Computed values

1. SrCuSb (P-6m2): r2SCAN+rVV10 electric field gradient V$_{zz}$ at Sr -2.13 ×10²¹ V/m², EFG asymmetry (Sr) 0.00, Sr quadrupolar coupling constant C$_Q$ (absolute value) 15.7 MHz, highest NQR transition frequency for Sr 2.62 MHz, electric field gradient V$_{zz}$ at Cu 8.41 ×10²¹ V/m², EFG asymmetry (Cu) 0.00
2. orthorhombic SnAtBr (Pnma): r2SCAN+rVV10 electric field gradient V$_{zz}$ at Sn -6.29 ×10²¹ V/m², EFG asymmetry (Sn) 0.71, electric field gradient V$_{zz}$ at At -74.5 ×10²¹ V/m², EFG asymmetry (At) 0.01, electric field gradient V$_{zz}$ at Br 15.9 ×10²¹ V/m², EFG asymmetry (Br) 0.17
3. tetragonal Cs$_2$BaU$_2$O$_7$ (I4/mmm): r2SCAN+U electric field gradient V$_{zz}$ at Cs 2.00 ×10²¹ V/m², EFG asymmetry (Cs) 0.00, Cs quadrupolar coupling constant C$_Q$ (absolute value) 0.166 MHz, highest NQR transition frequency for Cs 0.036 MHz, electric field gradient V$_{zz}$ at Ba -1.70 ×10²¹ V/m², EFG asymmetry (Ba) 0.00
4. monoclinic Ca$_3$SbP (C2/m): r2SCAN+rVV10 electric field gradient V$_{zz}$ at Sb 3.13 ×10²¹ V/m², EFG asymmetry (Sb) 0.54, Sb quadrupolar coupling constant C$_Q$ (absolute value) 41.1 MHz, highest NQR transition frequency for Sb 11.7 MHz, electric field gradient V$_{zz}$ at P 1.67 ×10²¹ V/m², EFG asymmetry (P) 0.47
5. tetragonal ScTi$_2$Pt$_9$ (P4/mmm): r²SCAN electric field gradient V$_{zz}$ at Sc 0.44 ×10²¹ V/m², EFG asymmetry (Sc) 0.00, Sc quadrupolar coupling constant C$_Q$ (absolute value) 2.32 MHz, highest NQR transition frequency for Sc 0.496 MHz, electric field gradient V$_{zz}$ at Ti -0.23 ×10²¹ V/m², EFG asymmetry (Ti) 0.00
6. tetragonal Ca$_3$Ti$_2$O$_7$ (I4/mmm): r²SCAN electric field gradient V$_{zz}$ at Ti -0.33 ×10²¹ V/m², EFG asymmetry (Ti) 0.00, Ti quadrupolar coupling constant C$_Q$ (absolute value) 1.97 MHz, highest NQR transition frequency for Ti 0.423 MHz
7. orthorhombic Ca$_2$Rh$_2$Cu (Immm): r²SCAN electric field gradient V$_{zz}$ at Cu -3.45 ×10²¹ V/m², EFG asymmetry (Cu) 0.86, Cu quadrupolar coupling constant C$_Q$ (absolute value) 18.3 MHz, highest NQR transition frequency for Cu 10.2 MHz
8. tetragonal NaLi$_4$I$_5$ (I4/mmm): r2SCAN+rVV10 electric field gradient V$_{zz}$ at Na 0.30 ×10²¹ V/m², EFG asymmetry (Na) 0.00, Na quadrupolar coupling constant C$_Q$ (absolute value) 0.763 MHz, highest NQR transition frequency for Na 0.382 MHz